Compound & Space group & Functional & rms Fermi velocity [×10⁶ m/s] & Allen–Dynes logarithmically averaged phonon energy [meV] & λ-weighted rms phonon frequency √⟨ω²⟩ [meV] & λ⟨ω²⟩ [meV²] & λ-weighted median phonon energy [meV] & Phonon cutoff energy [meV] \\
\hline
intermetallic Ho2Ni2Pb & Cmmm & r²SCAN & 0.55 & 10 & 13 & 69 & 10 & 26 \\
lanthanum osmium germanide LaOsGe3 & I4mm & PBEsol + spin-orbit coupling & 0.49 & 14 & 17 & 110 & 14 & 35 \\
As3Rh6SiSr & P-6m2 & r²SCAN & 0.38 & 18 & 20 & 150 & 19 & 46 \\
Pt & Fm-3m & r²SCAN & 0.48 & 9.6 & 12 & 82 & 11 & 24 \\